DFT results

With DFT-r2SCAN, we obtain for Ra3TiO5 (I4/mcm) an energy above the hull (EAH) of 0.0 meV/atom, a cohesive energy of the solid of 5.64 eV atom⁻¹, a D_calc of 7.78 g/cc and a ΔH_f (incl. SOC) of -3.054 eV atom⁻¹.
Calculations on Cl1 Er1 O3 Se1 (Pnma) with DFT-r2SCAN (remark: 4f levels left out) yield an energy above the hull (EAH) of 0.0 meV/atom and a D_calc of 5.05 g/cc.
With DFT-r2SCAN, we obtain for CaRuF5 (C2/c) an energy above the hull (EAH) of 35 meV/atom, a cohesive energy of the solid of 4.68 eV atom⁻¹ and a D_calc of 3.73 g/cc.
With r2SCAN+rVV10, we obtain for Cs3Zr2Cl9 (P63/mmc) an energy above the hull (EAH) of 7 meV/atom, a cohesive energy of the solid of 4.18 eV atom⁻¹ and a D_calc of 3.58 g/cc.
Calculations on Ag1 Br6 Mn1 Rb1 (P312) with r2SCAN+U+rVV10 yield an energy above the hull (EAH) of 109 meV/atom and a D_calc of 3.98 g/cc.
With DFT-r2SCAN, we obtain for Ho1 Li4 Se8 Sm3 (R-3m) an energy above the hull (EAH) of 2 meV/atom and a D_calc of 5.54 g/cc.
With r2SCAN+U, we obtain for Cl6 K1 Mg1 U1 (P-31c) an energy above the hull (EAH) of 39 meV/atom and a D_calc of 3.09 g/cc.
Calculations on Li3 Na1 Se4 Ti1 (P-43m) with r2SCAN+rVV10 yield an energy above the hull (EAH) of 41 meV/atom, a cohesive energy of the solid of 3.75 eV atom⁻¹ and a D_calc of 2.95 g/cc.